With r2SCAN meta-GGA, we obtain for orthorhombic SnInAg2 (Amm2) a shear modulus μ of 15.3 GPa, a Young's modulus E of 42.5 GPa, a transverse contraction ratio of 0.39, a mass per unit volume of 8.64 g/cm³, a bulk modulus of elasticity of 63.3 GPa and a universal anisotropy factor AU of 1.2.
With r2SCAN+rVV10, we obtain for trigonal Cd2CaAs2 (P-3m1) a shear modulus μ of 34 GPa and a Young's modulus E of 85 GPa.
With r2SCAN meta-GGA, we obtain for monoclinic Cr2N (P2/c) a shear modulus μ of 108 GPa, a Young's modulus E of 262 GPa, a transverse contraction ratio of 0.21, a mass per unit volume of 6.10 g/cm³, a bulk modulus of elasticity of 150 GPa and a universal anisotropy factor AU of 0.66. Experiment gives Cr2N (P-31m) a bulk modulus of 275 GPa. Experiment gives Cr2N (hexagonal, P-31m) a Young's modulus of 313.8 GPa and a density of 6.51 g/cm³ (theoretical density).
With r2SCAN meta-GGA, we obtain for orthorhombic In2O3 (Pbcn) a shear modulus μ of 75.0 GPa, a Young's modulus E of 198 GPa, a transverse contraction ratio of 0.32, a mass per unit volume of 7.47 g/cm³, a bulk modulus of elasticity of 183 GPa and a universal anisotropy factor AU of 0.08. Experiment gives In2O3 (bcc, Ia-3) a density of 7.18 g/cm³. Experiment gives In2O3 (cubic, Ia-3) a bulk modulus of 178.9 GPa. Experiment gives In2O3 (phase not stated) a Young's modulus of 160.03 GPa (film, 298 K, crystallised by plasma bombardment at -800 V bias, on glass, 30 nm indentation depth, nanoindentation).